DFT results

| Crystal | Symmetry | Method | Result |
|---|---|---|---|
| NbCoPd | Cmcm | r²SCAN | number of 4d electrons per niobium atom in filled states 4.3; band center ε_4d − EF of occupied Nb states -2.74 eV; number of 3d electrons per cobalt atom in filled states 7.7; band center ε_3d − EF of occupied Co states -2.42 eV; number of 4d electrons per palladium atom in filled states 9.2; band center ε_4d − EF of occupied Pd states -3.46 eV |
| BaPdAl₂ | Cmcm | r²SCAN | number of 5p electrons per barium atom in filled states 6.0; band center ε_5p − EF of occupied Ba states -13.90 eV; number of 4d electrons per palladium atom in filled states 9.4; band center ε_4d − EF of occupied Pd states -3.74 eV; number of 3p electrons per aluminum atom in filled states 2.5; band center ε_3p − EF of occupied Al states -2.53 eV |
| Y4IrTe2S | P2/m | r2SCAN+rVV10 | number of 4d electrons per yttrium atom in filled states 2.0; band center ε_4d − EF of occupied Y states -3.03 eV; number of 5d electrons per iridium atom in filled states 8.1; band center ε_5d − EF of occupied Ir states -2.65 eV; number of 5s electrons per tellurium atom in filled states 1.7; band center ε_5s − EF of occupied Te states -12.14 eV |
| Ba₂Sb₂O₇ | Imma | r²SCAN | number of 2p electrons per oxygen atom in filled states 5.2; centroid of the occupied O 2p PDOS (E_VBM = 0) -2.09 eV |
| RhGa₂Al | Cmcm | r²SCAN | number of 4d electrons per rhodium atom in filled states 8.4; band center ε_4d − EF of occupied Rh states -3.24 eV; number of 4s electrons per gallium atom in filled states 1.0; band center ε_4s − EF of occupied Ga states -6.88 eV; number of 4p electrons per gallium atom in filled states 2.1; band center ε_4p − EF of occupied Ga states -4.26 eV |
| ordered Sc₃In₀.₇₅Ga₀.₂₅ | P4/mmm | r²SCAN | number of 4s electrons per gallium atom in filled states 1.3; band center ε_4s − EF of occupied Ga states -6.34 eV; number of 4p electrons per gallium atom in filled states 2.9; band center ε_4p − EF of occupied Ga states -1.88 eV |
| Mn2IBr3 | P-3m1 | r2SCAN+U+rVV10 | number of 3d electrons per manganese atom in filled states 5.2; centroid of the occupied Mn 3d PDOS (E_VBM = 0) -3.66 eV; number of 5p electrons per iodine atom in filled states 5.5; centroid of the occupied I 5p PDOS (E_VBM = 0) -1.84 eV; number of 4p electrons per bromine atom in filled states 5.6; centroid of the occupied Br 4p PDOS (E_VBM = 0) -2.59 eV |
| Tl3ThNp2Te6 | C2/m | r2SCAN+rVV10 | number of 6s electrons per thallium atom in filled states 1.9; band center ε_6s − EF of occupied Tl states -6.24 eV; number of 6p electrons per thallium atom in filled states 1.0; number of 6d electrons per thorium atom in filled states 2.5; number of 5f electrons per thorium atom in filled states 0.6; band center ε_5f − EF of occupied Th states -2.63 eV |
| Nb₅Ru₆Sb | Immm | r²SCAN | number of 4d electrons per niobium atom in filled states 4.0; band center ε_4d − EF of occupied Nb states -2.74 eV; number of 4d electrons per ruthenium atom in filled states 7.3; band center ε_4d − EF of occupied Ru states -2.74 eV; number of 5s electrons per antimony atom in filled states 1.4; band center ε_5s − EF of occupied Sb states -11.13 eV |
| NbVW₄ | P4/mmm | r²SCAN | number of 4d electrons per niobium atom in filled states 4.3; band center ε_4d − EF of occupied Nb states -2.38 eV; number of 3d electrons per vanadium atom in filled states 3.9; band center ε_3d − EF of occupied V states -1.68 eV; number of 5d electrons per tungsten atom in filled states 5.0; band center ε_5d − EF of occupied W states -2.47 eV |
| ordered ScIrGa₀.₅Al₁.₅ | Cm | r²SCAN | number of 4p electrons per gallium atom in filled states 2.4; band center ε_4p − EF of occupied Ga states -3.30 eV; number of 3p electrons per aluminum atom in filled states 2.3; band center ε_3p − EF of occupied Al states -3.36 eV |
| C₉H₆O₈Pb₂ | P1̄ | r2SCAN+rVV10 | number of 2p electrons per carbon atom in filled states 2.5; centroid of the occupied C 2p PDOS (E_VBM = 0) -4.97 eV; number of 2p electrons per oxygen atom in filled states 4.8; centroid of the occupied O 2p PDOS (E_VBM = 0) -3.19 eV |